AgYSeS [P21, #4] | r²SCAN | optical dielectric constant 7.40 | lattice contribution to the permittivity ε_latt 9.68 | refraction index 2.72 | birefringence magnitude 0.130 | sub-bandgap reflectance 0.214 | α_e 15.1 Å³ per formula unit
Na2Pt(BO3)2 [R-3] | r²SCAN | average QTAIM atomic volume of Na 7.8 Å³ | average QTAIM atomic volume of Pt 12.3 Å³ | average QTAIM atomic volume of B 1.6 Å³ | average QTAIM atomic volume of O 13.6 Å³
CoCuAl2 [Cmme] | GGA-PBEsol | bulk modulus 160 GPa
Ti6SiSb2 [P-62m, #189] | r²SCAN | absorption cross section per unit volume of a small sphere in water from 400 to 700 nm 16 μm²/μm³ | absorption cross section per unit volume of a small sphere in water from 700 to 1350 nm 3.8 μm²/μm³
YMg4Ag5 [P4/mmm] | r²SCAN | E_form -0.22 eV/atom
InB4As5 [Imm2, #44] | r²SCAN | ρ_calc 5.513 g/cm3 | avg. NN distance r_NN 2.137 Å | a-axis length 3.519 Å | b lattice parameter 17.98 Å | c-axis length 5.070 Å | avg. distance from B to its 4 NNs 2.118 Å
hexagonal chromium aluminum carbide (0001)/cubic titanium nitride (100) interface, lattice match 2 | r2SCAN+rVV10 | W_sep 2.93 J/m2 | shortest film–substrate distance 1.99 Å | Φ(Cr2AlC) − Φ(TiN) 1.85 eV
SrCPH6I3 [Pm, #6] | r²SCAN | shortest C–H bond length 1.09 Å | shortest P–H bond length 1.40 Å | shortest H–I bond length 2.88 Å | shortest Sr–I bond length 3.24 Å
IrRhFeV [I-4m2, #119] | r2SCAN with spin–orbit coupling | magnetocrystalline anisotropy constant -2.01 MJ/m³ | magnetocrystalline energy -0.34 meV per magnetic atom
CuPdLaAs2 [I-4m2, #119] | r²SCAN | CIELAB lightness 76 | CIELAB a* -1 | b* value 7 | colour coordinate C* (CIELAB) 7
Pb2BaN2 [P-3m1, #164] | PET-OMAD-S (machine-learned potential) | average volume per atom 22.4 Å³ per atom
AlMn5Ti3 [C2/m, #12], double counting: fixed, bands: pbesol, kelvin: 600 | PBEsol+DMFT at 600 K with a fixed double counting | magnetic-ion share of the DMFT DOS at the gap edge where that share is smaller (0 if gapless or if a wide band sets the gap) 0.00 %
NaYbSiO4 [Pnma], at 300 K | r²SCAN | a-axis lattice thermal conductivity 4.5 W m⁻¹ K⁻¹ | lattice thermal conductivity κ_l in the b direction 6.4 W m⁻¹ K⁻¹ | lattice part of the thermal conductivity along c 5.1 W m⁻¹ K⁻¹
Ba3Si2As4 [C2/c, #15] | r2SCAN+rVV10 | average QTAIM atomic volume of Ba 29.1 Å³ | average QTAIM atomic volume of Si 16.0 Å³ | average QTAIM atomic volume of As 38.1 Å³
V2Ga5 [P4/mbm] | r²SCAN | bulk modulus 107 GPa
Sc3Cu6Ga5 [Immm] | r²SCAN | average volume per atom 15.1 Å³ per atom